Simulation summary

r2SCAN run on AlIr6Ti5 [Immm, No. 71] finished: Ti 3d contribution to N(E_F) in states per eV per Ti atom = 0.75, Ir 5d contribution to N(E_F) in states per eV per Ir atom = 0.23, Al 3p contribution to N(E_F) in states per eV per Al atom = 0.27
r²SCAN+rVV10 run on R-3m Ti8C5(01-12) on Fm-3m MgO(100) (remark: this method failed a lab check: work of separation) finished: work per unit area to separate the interface into two free surfaces = 2.43 J m⁻²
HSE06 run on BCa3N3 [P4/mmm, No. 123] finished: computed electronic band gap = 1.42 eV
r2SCAN run on Al2Ga4Y3 [C2/m, No. 12] finished: main component V_zz of the EFG tensor at Al = 0.78 ×10²¹ V/m², EFG asymmetry (Al) = 0.31, modulus of the aluminum nuclear quadrupole coupling e²Qq/h = 2.75 MHz, maximum aluminum nuclear quadrupole resonance (NQR) frequency = 0.810 MHz
r2SCAN run on GaIn3Pd12 [P4/mmm, No. 123] finished: Pd 4d contribution to N(E_F) in states per eV per Pd atom = 0.74, In 5s contribution to N(E_F) in states per eV per In atom = 0.18, In 5p contribution to N(E_F) in states per eV per In atom = 0.16, Ga 4s contribution to N(E_F) in states per eV per Ga atom = 0.20, Ga 4p contribution to N(E_F) in states per eV per Ga atom = 0.15
r²SCAN+rVV10 run on Ag2Br6Re [R-3, No. 148] finished: average on-site plus induced spin moment μ_s per Re = 3 Bohr magnetons
r²SCAN+rVV10 with HSE06 band edges run on S3Ti [P21/m, No. 11], As_{S} defect, at (0.03, 0.25, 0.82) on a 2e lattice site (remark: further charges may be stable) finished: unpaired electron count at charge +3 = 0.00, unpaired electron count at charge +1 = 0.00, unpaired electron count at charge 0 = 1, unpaired electron count at charge -1 = 0.00
r2SCAN run on Ba3O9Ru2Zr [P63/mmc, No. 194], S_{O} defect (next to 2 Ru), 1 out of 18 finished: energy of substitution = 2.59 eV
Meep, on r²SCAN run on HfN2Sc [R-3m, No. 166] finished: dense-line contrast of the mask = 99.9 %, mask's best-focus shift between two pitches = 11.7 nm
r2SCAN run on Ag2Ca6N [P21/c, No. 14] finished: second-order elastic constant C44 = 23.3 GPa, second-order elastic constant C55 = 15.7 GPa, second-order elastic constant C66 = 14.6 GPa, second-order elastic constant C15 = -0.9 GPa, second-order elastic constant C25 = -3.4 GPa, second-order elastic constant C35 = 0.8 GPa
r²SCAN+rVV10 with HSE06 band edges run on trigonal GaAsO4 (01-12)/monoclinic ScTaO4 (110) heterojunction, fit 2 finished: valence-band edge of GaAsO4 above that of ScTaO4 = -0.952 eV, conduction-band edge of GaAsO4 above that of ScTaO4 = -1.43 eV
r²SCAN+rVV10 run on C14H20Br3IN2 [C2/c, No. 15], V_{C}^{0} defect, Wyckoff site 8f, x = 0.19, y = 0.31, z = 0.07, C-rich chemical potential finished: E_form = 0.44 eV
r2SCAN run on Mg4Pd3Sn8 [P-4m2, No. 115] finished: lightness (L*) = 87, CIELAB a* (+ red, − green) = 0.00, CIELAB b* = 1, CIE 1976 a,b chroma = 1
r2SCAN run on InGaF6 [R-3], at 600 K finished: cubic anharmonic force as a percentage of the harmonic force at classical thermal displacements = 26, percentage of the inverse lifetime of heat-carrying phonons due to four-phonon collisions = 19, coherence contribution to lattice thermal conductivity in percent = 15
MACE-MPA-0 (machine-learned potential) run on AuNiTe [F-43m, No. 216] finished: polycrystalline P-wave velocity = 3.037 km/s, transverse sound velocity v_t of the polycrystalline aggregate = 0.987 km/s, θ_D from the mean sound velocity = 124.5 K
r2SCAN run on AlGa3Ni4 [R3, No. 146] finished: modulus of the aluminum nuclear quadrupole coupling e²Qq/h = 7.57 MHz, maximum aluminum nuclear quadrupole resonance (NQR) frequency = 2.27 MHz